Computed values

| Formula | Space group | Method | Result |
|---|---|---|---|
| Ni$_{31}$Si$_{12}$ | P321 | DFT (r2SCAN) | spin polarisation of the current, negative for the minority spin 0.00 %; lowest plasma frequency of any direction 1.70 eV; highest plasma frequency of any direction 1.98 eV; resistivity times mean free path 23.8 10⁻¹⁶ Ω m²; resistivity times mean free path, along the best axis 21.6 10⁻¹⁶ Ω m²; resistivity times mean free path, along the worst axis 29.9 10⁻¹⁶ Ω m² |
| C15 Ir$_{2}$Y | - | DFT (r2SCAN) | spin polarisation of the current, negative for the minority spin 0.00 %; lowest plasma frequency of any direction 2.54 eV; highest plasma frequency of any direction 2.54 eV; resistivity times mean free path 25.1 10⁻¹⁶ Ω m²; resistivity times mean free path, along the best axis 25.1 10⁻¹⁶ Ω m²; resistivity times mean free path, along the worst axis 25.1 10⁻¹⁶ Ω m² |
| tau-manganese aluminum | P4/mmm | DFT (r2SCAN) | spin polarisation of the current, negative for the minority spin 0.00 %; lowest plasma frequency of any direction 3.30 eV; highest plasma frequency of any direction 5.44 eV; resistivity times mean free path 15.3 10⁻¹⁶ Ω m²; resistivity times mean free path, along the best axis 9.4 10⁻¹⁶ Ω m²; resistivity times mean free path, along the worst axis 22.3 10⁻¹⁶ Ω m² |
| ReRh | Pnma | DFT (r2SCAN) | spin polarisation of the current, negative for the minority spin 0.00 %; lowest plasma frequency of any direction 3.83 eV; highest plasma frequency of any direction 4.56 eV; resistivity times mean free path 12.6 10⁻¹⁶ Ω m²; resistivity times mean free path, along the best axis 10.0 10⁻¹⁶ Ω m²; resistivity times mean free path, along the worst axis 14.9 10⁻¹⁶ Ω m² |
| AgAuCd$_{2}$ | Fm-3m | DFT (r2SCAN) | spin polarisation of the current, negative for the minority spin 0.00 %; lowest plasma frequency of any direction 8.75 eV; highest plasma frequency of any direction 8.75 eV; resistivity times mean free path 9.7 10⁻¹⁶ Ω m²; resistivity times mean free path, along the best axis 9.7 10⁻¹⁶ Ω m²; resistivity times mean free path, along the worst axis 9.7 10⁻¹⁶ Ω m² |
| CrAl3 | I4/mmm | DFT (r2SCAN) | spin polarisation of the current, negative for the minority spin 0.00 %; lowest plasma frequency of any direction 3.18 eV; highest plasma frequency of any direction 4.85 eV; resistivity times mean free path 17.2 10⁻¹⁶ Ω m²; resistivity times mean free path, along the best axis 14.1 10⁻¹⁶ Ω m²; resistivity times mean free path, along the worst axis 30.1 10⁻¹⁶ Ω m² |
| N$_{2}$ScTi | R-3m | DFT (r2SCAN) | spin polarisation of the current, negative for the minority spin 0.00 %; lowest plasma frequency of any direction 5.56 eV; highest plasma frequency of any direction 5.72 eV; resistivity times mean free path 9.9 10⁻¹⁶ Ω m²; resistivity times mean free path, along the best axis 9.9 10⁻¹⁶ Ω m²; resistivity times mean free path, along the worst axis 9.9 10⁻¹⁶ Ω m² |
| CdAl3Sb4 | I-42m | DFT (r2SCAN) | spin polarisation of the current, negative for the minority spin 0.00 %; lowest plasma frequency of any direction 2.78 eV; highest plasma frequency of any direction 3.09 eV; resistivity times mean free path 27.2 10⁻¹⁶ Ω m²; resistivity times mean free path, along the best axis 25.6 10⁻¹⁶ Ω m²; resistivity times mean free path, along the worst axis 31.0 10⁻¹⁶ Ω m² |
| Ba$_{3}$Na$_{2}$ | I4/mmm | r²SCAN+rVV10 | spin polarisation of the current, negative for the minority spin 0.00 %; root-mean-square Fermi velocity 2.92 10⁵ m/s; lowest plasma frequency of any direction 0.39 eV; resistivity times mean free path 45.3 10⁻¹⁶ Ω m²; resistivity times mean free path, along the best axis 30.9 10⁻¹⁶ Ω m²; resistivity times mean free path, along the worst axis 700.1 10⁻¹⁶ Ω m² |
| BiO$_{3}$Rb | Pm-3m | r²SCAN+rVV10 | spin polarisation of the current, negative for the minority spin 0.00 %; root-mean-square Fermi velocity 2.66 10⁵ m/s; lowest plasma frequency of any direction 2.49 eV; resistivity times mean free path 33.0 10⁻¹⁶ Ω m²; resistivity times mean free path, along the best axis 33.0 10⁻¹⁶ Ω m²; resistivity times mean free path, along the worst axis 33.0 10⁻¹⁶ Ω m² |
| LiCaTiWO6 | R3 | r²SCAN+rVV10 | spin polarisation of the current, negative for the minority spin 0.00 %; root-mean-square Fermi velocity 4.84 10⁵ m/s; lowest plasma frequency of any direction 3.50 eV; resistivity times mean free path 18.7 10⁻¹⁶ Ω m²; resistivity times mean free path, along the best axis 17.6 10⁻¹⁶ Ω m²; resistivity times mean free path, along the worst axis 19.2 10⁻¹⁶ Ω m² |
| V2B | I4/mcm | DFT (r2SCAN) | spin polarisation of the current, negative for the minority spin 0.00 %; lowest plasma frequency of any direction 3.40 eV; highest plasma frequency of any direction 5.17 eV; resistivity times mean free path 10.3 10⁻¹⁶ Ω m²; resistivity times mean free path, along the best axis 6.6 10⁻¹⁶ Ω m²; resistivity times mean free path, along the worst axis 14.4 10⁻¹⁶ Ω m² |